Crystal & Symmetry & System & Theory & Remark & Result & experiment \\
\hline
TaCoAl2 & P4/mmm & (110) surface, 6.0 Å film & PBEsol+DMFT & - & electronic specific-heat coefficient γ 16.180 mJ/(mol K²) & - \\
AlF3 & Im-3 & - & DFT-r2SCAN & - & molar heat capacity at constant volume at 50 K 6.4 J/(mol K); molar heat capacity at constant volume at 100 K 25.6 J/(mol K); molar heat capacity at constant volume at 200 K 56.8 J/(mol K); molar heat capacity at constant volume at 298 K 74.0 J/(mol K); molar heat capacity at constant volume at 600 K 91.6 J/(mol K); molar heat capacity at constant volume at 1000 K 96.8 J/(mol K) & AlF3 (R-3c): heat capacity 75.1 J/(mol K) (298 K) \\
BaPd4Ga4 & I4/m & - & DFT-r2SCAN & - & energy above the convex hull 38 meV atom⁻¹; cohesive energy 3.98 eV per atom; DOS at EF 0.30 per eV per atom; unenhanced Sommerfeld coefficient γ 6.30 mJ/(mol K²); mass density 7.94 g/cm³ & - \\
Sc3Ru2 & I4/mmm & - & DFT-r2SCAN & - & energy above the convex hull 0.0 meV atom⁻¹; cohesive energy 5.50 eV per atom; DOS at EF 0.48 per eV per atom; unenhanced Sommerfeld coefficient γ 5.70 mJ/(mol K²); mass density 6.11 g/cm³ & - \\
Sc5IrZn4 & P4/mmm & - & DFT-r2SCAN & - & energy above the convex hull 19 meV atom⁻¹; cohesive energy 3.87 eV per atom; DOS at EF 0.68 per eV per atom; unenhanced Sommerfeld coefficient γ 16.1 mJ/(mol K²); mass density 6.24 g/cm³; DFT+SOC formation energy -0.551 eV per atom & - \\
Sc4SiS3 & I4/mmm & - & DFT-r2SCAN & - & energy above the convex hull 0.0 meV atom⁻¹; cohesive energy 5.52 eV per atom; DOS at EF 0.37 per eV per atom; unenhanced Sommerfeld coefficient γ 6.96 mJ/(mol K²); mass density 3.43 g/cm³ & - \\
Ti2Ta2CoAl7 & Imm2 & - & PBEsol+DMFT & - & electronic specific-heat coefficient γ 22.98 mJ/(mol K²) & - \\
DySb & Pm-3m & - & r²SCAN+rVV10 & 4f levels left out & energy above the convex hull 428 meV atom⁻¹; DOS at EF 0.48 per eV per atom; unenhanced Sommerfeld coefficient γ 2.28 mJ/(mol K²); mass density 8.84 g/cm³; DFT+SOC formation energy -0.968 eV per atom & - \\
amorphous Mo61Ti26Al13 & - & - & DFT-r2SCAN & a learned potential made the glass; some cells are partly ordered & vibrational entropy (300 K) 3.73 k_B per atom; zero-point energy (ZPE) 35.3 meV atom⁻¹ & - \\
InGa2MoO6 & C2/c & - & r²SCAN+U & - & phonon entropy at 50 K 10 J/(mol K); phonon entropy at 100 K 43 J/(mol K); phonon entropy at 200 K 118 J/(mol K); phonon entropy at 298 K 185 J/(mol K); phonon entropy at 600 K 333 J/(mol K); phonon entropy at 1000 K 454 J/(mol K) & - \\
La2MgZn & P4/mmm & - & DFT-r2SCAN & - & energy above the convex hull 37 meV atom⁻¹; cohesive energy 2.95 eV per atom; DOS at EF 1.03 per eV per atom; unenhanced Sommerfeld coefficient γ 9.68 mJ/(mol K²); mass density 5.31 g/cm³ & - \\
ZnAl2 & P-3m1 & - & r²SCAN, quasi-harmonic to first order, at constant pressure, with the electrons' part, if any & - & r2SCAN-calculated heat capacity Cp at 300 K 72.9 J/(mol K) & - \\